According to r²SCAN, YNbGe in P4/nmm has a modulus of elasticity in shear of 56.1 GPa, an elastic modulus of 143 GPa, a Poisson ratio of 0.28, a D_calc of 6.63 g/cc, a bulk modulus under hydrostatic loading of 106 GPa and a Ranganathan–Ostoja-Starzewski anisotropy index of 2.2.
According to r²SCAN, Ir7Zn in Fm-3m has a formation energy from the elements of 0.0 eV atom⁻¹.
According to r2SCAN with HSE06 band edges, Sn on the Bi site in orthorhombic bismuth metasilicate in Cmc21 (remark: further charges may be stable) has a PL band width W(300 K) for hole capture by the -1 state of 0.64 eV.
According to r²SCAN, SmMg2H7 in P41212 has a nearest-neighbour Mg–H distance of 1.91 Å and a nearest-neighbour Sm–H distance of 2.27 Å.
According to r²SCAN, an YScZrB6(0001) slab in P6mm has a surface formation energy of 2.8 J m-2.
According to r2SCAN+U, cobalt metaphosphate (CoP2O6) in C2/c has a vib. free energy (50 K) of 97 meV/atom, a vib. free energy (100 K) of 96 meV/atom, a vib. free energy (200 K) of 90 meV/atom, a vib. free energy (298 K) of 77 meV/atom, a vib. free energy (600 K) of 8 meV/atom and a vib. free energy (1000 K) of -133 meV/atom.
According to r²SCAN, CsNa2AuO2 in Pnnm has a m_h* along b of 7.2 m₀, a hole effective mass along [100] of 8.1 m₀ and a m*_h,∥c of 12 m₀.
According to r²SCAN, La2Pd3CuGa4 in P-4m2 has a 450 nm reflectance of 48 %, a 550 nm reflectance of 60 %, a 633 nm reflectance of 67 % and a 650 nm reflectance of 67 %.
At the r²SCAN level, Na3Cr2PuS6 in C2/m shows a Bader volume averaged over Na sites of 9.2 Å3, a Bader volume averaged over Cr sites of 10.2 Å3, a Bader volume averaged over Pu sites of 19.5 Å3 and a Bader volume averaged over S sites of 28.3 Å3.
According to r2SCAN+rVV10, a-Si9As44Sb17Se30 (remark: a learned potential made the glass) has a material density of 4.74 g/cc.
According to r²SCAN, Ca2Pd3As2 in C2/m has a plasma energy of 3.38 eV, an rms band velocity at the Fermi level of 4.36 ×10⁵ m/s, an electrical resistivity times electron MFP of 19.9 ×10⁻¹⁶ Ω m², a minimum unscreened plasma frequency of 2.11 eV, an ω_p,max of 3.94 eV and a resistivity–mean free path product along the best axis of 15.2 ×10⁻¹⁶ Ω m².
According to PBEsol+D3(BJ), lithium gallium telluride (LiGaTe2) in P-4m2 (remark: doubtful) has a harmonic mean of the directional hole effective masses of 0.253 m₀.